Within DFT (LDA), hexagonal FeS in No. 194 is found to have a unit-cell volume (4 atoms) of 46.04 Å³ and a volume per atom of 11.51 Å³.
Within MS-B86bl, trigonal GaInAg2O4 in No. 164 is found to have a unit-cell volume of 109.6 Å³ and a number of atoms in the cell of 8.
Within DFT (r2SCAN), monoclinic ZrY5N6 in No. 12 is found to have a unit-cell volume (24 atoms) of 338.2 Å³ and a volume per atom of 14.09 Å³.
tetragonal Ni6CoZr in No. 123 was studied in hybrid DFT (HSE06), where its unit-cell volume (Z = 1) equals 96.51 Å³ and its volume per atom equals 12.06 Å³.
rhombohedral TaTiC in No. 160 was studied in DFT (r2SCAN), where its unit-cell volume (hexagonal axes) equals 122.0 Å³ and its number of formula units Z equals 3.
Within DFT (r2SCAN), CdTiPt6 in P4/mmm is found to have a unit-cell volume of 124.6 Å³ and a number of atoms in the cell of 8.
Within DFT (r2SCAN), orthorhombic Na3K5O4 in No. 44 is found to have a unit-cell volume of 515.0 Å³ and a number of formula units Z of 2.
tetragonal Nb3W4 in No. 139 was studied in hybrid DFT (HSE06), where its unit-cell volume equals 231.5 Å³ and its number of atoms in the cell equals 14.
trigonal LaBaKBr6 in No. 163 was studied in r2SCAN+rVV10, where its unit-cell volume (18 atoms) equals 720.9 Å³.
Within DFT (r2SCAN), rhombohedral Ti13Sc3C8 in No. 166 is found to have a unit-cell volume (hexagonal axes, 144 atoms) of 2016 Å³ and a volume per atom of 14.00 Å³.
Within DFT (r2SCAN), RbAgH2 in I-42d is found to have a unit-cell volume of 279.5 Å³ and a number of atoms in the cell of 16.
Within r2SCAN+U, monoclinic Mn4O9P2 in No. 14 is found to have a unit-cell volume (60 atoms) of 712.8 Å³.
cubic AuCs in No. 225 was studied in hybrid DFT (HSE06), where its unit-cell volume (8 atoms) equals 412.4 Å³ and its volume per atom equals 51.55 Å³.
tetragonal SnAg2BeTe4 in No. 82 was studied in MACE-MPA-0 (machine-learned potential), where its unit-cell volume (16 atoms) equals 496.0 Å³ and its volume per atom equals 31.00 Å³.
rhombohedral B5P3As2 in No. 160 was studied in PET-OMAD-S (machine-learned potential), where its unit-cell volume (hexagonal axes) equals 371.1 Å³ and its number of formula units Z equals 3.
triclinic CsP3O8 in No. 1 was studied in DFT (r2SCAN), where its unit-cell volume equals 194.2 Å³ and its number of atoms in the cell equals 12.